First-principles data

compound	theory	remark	hole barrier [eV]
film of Tl3Hf on SiO2	r²SCAN with HSE06 band edges	a learned potential made the glass; doubtful	5.437
film of SbTa on HfO2	r²SCAN with HSE06 band edges	a learned potential made the glass; doubtful	3.35